crystal; symmetry; system; theory; thermoelectric power at 600 K and a carrier density of 1e+18 cm⁻³ [μV/K]; thermoelectric power at 600 K and a carrier density of 1e+19 cm⁻³ [μV/K]; thermoelectric power at 600 K and a carrier density of 1e+20 cm⁻³ [μV/K]
NaLaMgTeO6; P21/m; electrons; r2SCAN+SOC; -504; -308; -133